Calculated properties

Formula & Space group & Theory & Volume per atom [Å³ per atom] \\
\hline
Ca$_2$NiO$_4$ & I4/mmm & r2SCAN & 11.3 \\
Ca$_2$NbO$_4$ & I4/mmm & MACE-MPA-0 (machine-learned potential) & 14.0 \\